Task: estimate the PBEsol+DMFT result for NiNaO2 [P2_1/c, #14] (+4.5% [100]/[010] shear strain).
Answer: max. long-lived d moment (PM state) 0.998 Bohr magnetons and instantaneous d-shell moment (maximum over sites) 1.370 Bohr magnetons

Task: estimate the r2SCAN meta-GGA result for Ru3CeB2 [P6/mmm, #191].
Answer: Re(ε) at 633 nm 5.4 and ε″(633 nm) 25